DFT results

With DD-RSH-CAM, we obtain for copper zinc silicon sulfide (Cu2ZnSiS4) [Pc] (-1% uniaxial strain along [100]) a calculated band gap of 3.7 eV. Experiment gives unstrained Cu2ZnSiS4 (orthorhombic, wurtzite-derived, Pmn21) a band gap of 3.25 eV. Calculations on Mg on Li's site in Li3HoSb2 [P-3m1] (site 2d at 1/3 2/3 0.15, in the growth that favours it most) with r2SCAN with HSE06 band edges yield a formation energy with Fermi level at valence band top (charge +1) of 0.34 eV and a formation energy with Fermi level at valence band top (charge 0) of 0.47 eV. Calculations on intermetallic KHg [P-1] with DFT (r2SCAN) yield an interband ε2 (0.5 eV) of 56, an interband ε2 (0.75 eV) of 29, an interband ε2 (1 eV) of 17, an interband ε2 (1.25 eV) of 12, an interband ε2 (1.5 eV) of 7.4 and an interband ε2 (2 eV) of 2.5. Calculations on MgGa2SnN4 [Pc] with DFT (r2SCAN) yield a volume of 13 Å³ per atom. Calculations on RbBeF3 [P212121] with hybrid DFT (HSE06) yield an electronic permittivity of 1.82, a refractive index of 1.35, a birefringence of 0.006, a reflectance below the gap of 0.022 and an electronic polarisability of 4.14 Å³ per formula unit. Experimentally, RbBeF3 (phase not stated) has a refractive index of 1.338 (at 589 nm). Calculations on barium cerium silver sulfide (BaCe2AgS5) [I4/mcm] with DFT (r2SCAN) yield a nearest neighbours (Ag–S) of 2.47 Å, a nearest neighbours (Ce–S) of 2.71 Å and a nearest neighbours (Ba–S) of 3.43 Å. Calculations on cubic lithium telluride (110) on top of cubic gadolinium oxide (110) with r2SCAN+rVV10 yield a work of separation of 0.94 J/m², a shortest distance across of 1.81 Å and an interface dipole of 1.78 eV. Calculations on Ca5GeBr12 [C2/m] with r2SCAN+rVV10 yield an electron effective mass of 2.30 electron masses. Calculations on europium bismuth vanadium oxide (EuBiVO5) [P-1] with DFT (r2SCAN) yield a mean Bader charge (Eu) of 1.80 e, a mean Bader charge (Bi) of 1.93 e, a mean Bader charge (V) of 2.19 e and a mean Bader charge (O) of -1.19 e. With r2SCAN+rVV10, we obtain for C15H24Cl2FeN24O8 [R3] a mean Bader basin volume (Fe) of 8.1 Å³, a mean Bader basin volume (C) of 8.3 Å³, a mean Bader basin volume (O) of 18.2 Å³, a mean Bader basin volume (N) of 11.3 Å³, a mean Bader basin volume (H) of 5.6 Å³ and a mean Bader basin volume (Cl) of 5.5 Å³. With r2SCAN and r2SCAN+rVV10, we obtain for silver zinc gallium telluride (AgZnGaTe3) [Cm] a static dielectric constant of 12. Calculations on gold(III) fluoride (AuF3) [C2/m] with HSE06+D3(BJ) yield a reflectance at 589 nm of 7.372 %, a refractive index at 589 nm of 1.745, an extinction coefficient at 589 nm of 0.000, a refractive index at 193 nm of 2.242 and an extinction coefficient at 193 nm of 0.083. Calculations on C14H18N4O2 [P-1] with r2SCAN+rVV10 yield an electrons per atom (filled shells, N 2p) of 3.3 and a band centre from the valence band top (filled shells, N 2p) of -4.47 eV. Calculations on a (112)-oriented surface of manganese iron boride (MnFe2B4) [Immm] (terminated by B over FeB) with DFT (r2SCAN) yield an outer atoms move out from slab middle (B) of -0.06 Å. With PET-OMat-S (machine-learned potential), we obtain for Mo2ZrCN2 [Imm2] a lowest optical phonon at the zone centre (negative if imaginary) of -123.2 cm⁻¹. Calculations on Pd4Sn3Si [Pm] with DFT (r2SCAN) yield a unscreened plasma energy of free electrons of 5.04 eV, a least unscreened plasma energy over polarisations of 4.61 eV, a lowest plasmon of 15.49 eV, a plasmonic quality −ε1/ε2 at 633 nm of 0.06, a sunlight absorbed by an opaque piece of 39 % and a daylight through a 10 nm film of 20 %. With revTPSS, we obtain for K2WO4 [C2/m] a formation energy of -2.1 eV per atom. In experiments on it, the formation enthalpy is -1580 kJ/mol (monoclinic). Calculations on BaSbF6 [C2/m] with DFT (r2SCAN) yield an electron density of states mass of 24 m_e, an effective density of conduction states at 300 K of 3e+21 per cm³, a distance to the next conduction band of its spin of 3.70 eV, a hole mass of 22 m_e, a hole density of states mass of 21 m_e and an effective density of valence states at 300 K of 2.5e+21 per cm³. Calculations on intermetallic Sc3Pt2In [P4/mmm] with DFT (r2SCAN) yield a volume of 19 Å³ per atom. Calculations on a neutral S vacancy (site 2 of 2) in Pt3TeS2Se3 [Cm] (27-atom cell) with rev-vdW-DF2 yield a density of states within about 0.4 eV of the Fermi level of 0.297 states/eV per atom. Calculations on intermetallic Ca4AgAu3 [Pmm2] with DFT (r2SCAN) yield a width of hyperbolic range of 0.00 eV and a mean interband ε2 from 800 to 2500 nm of 26. Calculations on Ti4InAs3 [P63/mmc] with MVS yield a density of states within about 0.4 eV of the Fermi level of 0.616 states/eV per atom. Calculations on intermetallic NiAuZn4 [C2/m] with DFT (r2SCAN) yield a unscreened plasma energy of free electrons of 7.46 eV, a least unscreened plasma energy over polarisations of 6.96 eV, a lowest plasmon of 12.30 eV, a plasmonic quality −ε1/ε2 at 633 nm of 0.24, a sunlight absorbed by an opaque piece of 29 % and a daylight through a 10 nm film of 22 %. With DFT (r2SCAN), we obtain for a (112)-oriented surface of lanthanum titanium oxynitride (LaTiO2N) [Ima2] (remark: may be polar) a surface energy of 1.5 J/m².